Computed values

PdNiGe (space group No. 129); GGA-PBE; conventional cell volume (6 atoms): 84.44 Å³
TiWVC3 (space group No. 156); r²SCAN; conventional cell volume (Z = 1): 58.75 Å³
IrPtCo2Ni4Si8 (space group No. 8); MACE-MPA-0 (machine-learned potential); conventional cell volume (32 atoms): 407.8 Å³
UMoO5 (space group Pcca); r²SCAN+U; conventional cell volume: 390.9 Å³; number of formula units Z: 4
BNbO4 (space group No. 82); GGA-PBEsol; conventional cell volume (12 atoms): 219.2 Å³
IrPt7Si8 (space group No. 6); PET-OMat-S (machine-learned potential); conventional cell volume: 242.8 Å³; number of atoms in the cell: 16
rock-salt CdTe; DFT-LDA; conventional cell volume (Z = 4): 212.9 Å³; volume per atom: 26.62 Å³
CrSn7O16 (space group No. 71); r²SCANh; conventional cell volume: 558.2 Å³; number of atoms in the cell: 48
YSc2N3 (space group No. 164); PET-MAD-S 1.6 (machine-learned potential); conventional cell volume: 74.36 Å³; number of formula units Z: 1
ScW (space group P4/nmm); r²SCAN; conventional cell volume: 895.0 Å³; number of atoms in the cell: 44
NaCoS2 (space group No. 166); r²SCAN; conventional cell volume (hexagonal axes): 193.2 Å³; number of formula units Z: 3
Nb2Mo3Se10 (space group No. 8); r²SCAN+D3(BJ); conventional cell volume: 628.2 Å³; number of formula units Z: 2
Ga4Al2AsSb5 (space group No. 5); GGA-PBEsol; conventional cell volume (Z = 2): 665.0 Å³
Y3CuO (space group Cmcm); r²SCAN; conventional cell volume (Z = 4): 407.6 Å³
Al5P3Se3 (space group No. 25); HSE; conventional cell volume (Z = 1): 247.9 Å³; volume per atom: 22.54 Å³
MgMnO2 (space group No. 156); rigid-ion Morse (force field); conventional cell volume: 156.2 Å³; number of formula units Z: 3
Mg2Al3GaO8 (space group No. 166); HSE; conventional cell volume (hexagonal axes): 405.7 Å³; number of formula units Z: 3
PdAg3 (space group I4/mmm); EAM (force field); conventional cell volume (8 atoms): 130.7 Å³; volume per atom: 16.34 Å³
BaSb2 (space group No. 205); GGA-PBEsol; conventional cell volume (Z = 4): 527.5 Å³; volume per atom: 43.96 Å³
Ir8Rh2Co (space group C2/m); r²SCAN+rVV10; conventional cell volume (22 atoms): 302.1 Å³
CsNaSnBr4 (space group No. 11); r²SCAN+rVV10; conventional cell volume (Z = 2): 497.0 Å³
Bi10SiF6 (space group No. 2); r²SCAN; conventional cell volume (17 atoms): 436.9 Å³
MnNiAs (space group P63mc); GGA-PBE; conventional cell volume (Z = 4): 175.1 Å³
Th(CN2)2 (space group No. 139); r²SCAN; conventional cell volume (14 atoms): 188.3 Å³; volume per atom: 13.45 Å³
HgNiO3 (space group No. 148); r²SCAN; conventional cell volume (hexagonal axes, 30 atoms): 342.0 Å³; volume per atom: 11.40 Å³
wurtzite CdS; Stillinger-Weber (force field); conventional cell volume (Z = 2): 99.33 Å³
Cs2Rb2TlBr5 (space group No. 5); r²SCAN; conventional cell volume: 873.2 Å³; number of formula units Z: 2
chalcopyrite CdSnP2 (space group I-42d); r²SCAN+D3(BJ); conventional cell volume (Z = 4): 402.1 Å³
ordered GeSe0.5S0.5 (space group No. 26); r²SCAN+rVV10; conventional cell volume (8 atoms): 179.0 Å³; volume per atom: 22.38 Å³
Si (space group Ia-3); GGA-PBE; conventional cell volume (16 atoms): 296.3 Å³
Hf2Cu (space group No. 123); MACE-MPA-0 (machine-learned potential); conventional cell volume (Z = 2): 112.5 Å³
MoBr3 (space group No. 167); BLYP (remark: not the ground state; doubtful); conventional cell volume (hexagonal axes, Z = 6): 655.9 Å³; volume per atom: 27.33 Å³